formula	space group	theory	result
CsNa(SH)2	I4/m, tetragonal	DFT-r2SCAN	electron eff. mass (ab plane) 0.41 mₑ; electron m* (∥ c) 0.40 mₑ
LiWO3	C2/m, monoclinic	r2SCAN+U	m_e* along b 3.9 mₑ; m_e* at 6° from a 4.0 mₑ; electron effective mass at 6° from the normal to the ab plane 27 mₑ
Bi2InRhO6	P2_1/c, monoclinic	DFT-r2SCAN	electron effective mass at 6° from the c axis 0.62 mₑ; m_e* along b 0.71 mₑ; electron effective mass at 6° from the normal to the bc plane 1.7 mₑ
Np2H2TeS	P-3m1	DFT-r2SCAN	electron eff. mass (ab plane) 0.49 mₑ; electron m* (∥ c) 2.0 mₑ
K7PbBi2B15O30	R32, rhombohedral	DFT-r2SCAN	electron eff. mass (ab plane) 2.9 mₑ; electron m* (∥ c) 3.9 mₑ
Bi2MnScO6	C2/c, monoclinic	r2SCAN+U	electron effective mass at 3° from the c axis 4.0 mₑ; m_e* along b 12 mₑ; electron effective mass at 3° from the normal to the bc plane 13 mₑ
BaLu2Si3O10	P21/m	DFT-r2SCAN	electron m* at 10° relative to [101] 0.41 mₑ; electron m* at 4° relative to [10−1] 0.49 mₑ; m_e* along b 0.50 mₑ
Rb2PbO3	Cmc2_1, orthorhombic	DFT-r2SCAN	electron m* (∥ c) 0.38 mₑ; conduction-band effective mass along a 0.59 mₑ; m_e* along b 0.63 mₑ
Li2AgVCl6	R3, rhombohedral	r2SCAN+U	electron eff. mass (ab plane) 7.6 mₑ; electron m* (∥ c) 8.5 mₑ
NaY2OsO6	P21/c	DFT-r2SCAN	m_e* along b 4.0 mₑ; m_e* at 7° from a 7.1 mₑ; electron effective mass at 7° from the normal to the ab plane 14 mₑ
KNa3Ag2P2	Pm, monoclinic	DFT-r2SCAN	m_e* along b 0.15 mₑ; electron effective mass at 3° from the normal to the ab plane 0.46 mₑ; m_e* at 3° from a 0.73 mₑ
BePuF5	C2/c, monoclinic	DFT-r2SCAN	electron m* at 2° relative to [101] 20 mₑ
ordered In0.5Al0.5I2	P2_1/m, monoclinic	r2SCAN+rVV10	m_e* along b 0.65 mₑ; m_e* at 20° from a 2.9 mₑ; electron m* at 6° relative to [101] 6.1 mₑ
(NO2)PF6	Cmmm, orthorhombic	r2SCAN+rVV10	m_e* along b 3.9 mₑ; conduction-band effective mass along a 5.8 mₑ
Rb2SeF6	P-3m1	DFT-r2SCAN	electron eff. mass (ab plane) 1.4 mₑ
Sr2MgPaS5	Cmc2_1, orthorhombic	DFT-r2SCAN	electron m* (∥ c) 0.70 mₑ; conduction-band effective mass along a 1.9 mₑ; m_e* along b 2.6 mₑ